First-principles data

V2Cu5O10 in P2_1/c; r2SCAN+U with independent particles and r2SCAN+U's gap, at long wavelengths; long-wave birefringence by independent particles 0.140; long-wave refractive index by independent particles 2.38